Computed values

Calculations on SrAl2O4 (C2) (+1.5% biaxial strain in the (010) plane, other dimensions held) with DFT (PBEsol) yield a static dielectric constant of 13.3.
Calculations on Y₆WO₁₂ (No. 148) (ε_biax = +3% in the (11-20) plane, all other strains zero) with DFT (PBEsol) yield a static dielectric constant of 32.0.
With DFT (PBEsol), we obtain for TlInCd₂F₄Cl₂ (No. 107) a static dielectric constant of 17.7.
Calculations on CrTi₂F₉ (No. 5) with r2SCAN+U and HSE06 yield a static dielectric constant of 5.8.
Calculations on ordered Mg₀.₇₅Zn₀.₂₅Se (No. 215) with DFT (PBEsol) yield a static dielectric constant of 8.0.
With r2SCAN+D4, we obtain for CsAgI₂ (No. 129) a static dielectric constant of 8.5.
With DFT (r2SCAN), we obtain for SrAl₄S₇ (No. 15) (uniaxial strain ε = -2% along [010]) a static dielectric constant of 8.9.
Calculations on Rb2Na2SeTe (P4mm) (on the lattice of K2Na2SeTe) with DFT (r2SCAN) yield a static dielectric constant of 6.9.
With DFT (PBEsol), we obtain for Cs₂GeF₄Br₂ (No. 139) a static dielectric constant of 5.0.
Calculations on K₂Cd₂F₄BrCl (No. 107) with DFT (PBEsol) yield a static dielectric constant of 5.7.
Calculations on tristrontium aluminate (No. 1) with hybrid DFT (HSE06) yield a static dielectric constant of 8.3.
With DFT (r2SCAN), we obtain for Ge(PO4)F (Pnma) a static dielectric constant of 7.4.